* rhombohedral Ba2SrZn9 [R-3m]: r²SCAN ⟨ε2^inter⟩ (800–2500 nm) 33
* tetragonal Mg2Bi [P4/nmm]: r2SCAN+rVV10 ⟨ε2^inter⟩ (800–2500 nm) 16
* Hf2Si [Pnma]: r²SCAN ⟨ε2^inter⟩ (800–2500 nm) 35
* tetragonal Zr2TiAuN [P4/mmm]: r²SCAN ⟨ε2^inter⟩ (800–2500 nm) 27
* orthorhombic Sc2VC3 [Pbam]: r²SCAN ⟨ε2^inter⟩ (800–2500 nm) 25
* monoclinic Y4PTe2Se [P2/m]: r2SCAN+rVV10 ⟨ε2^inter⟩ (800–2500 nm) 15
* hexagonal ThAgSn [P63/mmc]: r²SCAN ⟨ε2^inter⟩ (800–2500 nm) 30
* rhombohedral Ti2Ir3In2 [R-3m]: r²SCAN ⟨ε2^inter⟩ (800–2500 nm) 20